Formula, Space group, Functional, one-dimensional root-mean-square displacement of copper at 298 K (HSE06) [Å], Copper phonon band centre (HSE06 hybrid functional) [cm⁻¹]
KCuS2, P4/mbm, harmonic phonons in HSE06 (as a correction to r²SCAN's), 0.122, 203